r2SCAN+rVV10 predicts that bcc Na(100) on cubic ScN(100) has a shortest nearest-neighbor distance across the interface of 2.49 Å and an interface dipole (ID) of -0.43 eV.

r2SCAN+rVV10 gives hexagonal NbN(101̄0) on layered LiNbO₂(0001) a shortest nearest-neighbor distance across the interface of 1.99 Å and an interface dipole (ID) of 3.82 eV.

r2SCAN+rVV10 gives monoclinic Ni₃Sn₄(201̄) on orthorhombic BaCl₂(001) a shortest nearest-neighbor distance across the interface of 2.41 Å and an interface dipole (ID) of 0.82 eV.

r2SCAN+rVV10 predicts that tetragonal Ta₂B(211) on orthorhombic P(010) has a shortest nearest-neighbor distance across the interface of 1.92 Å and an interface dipole (ID) of -0.08 eV.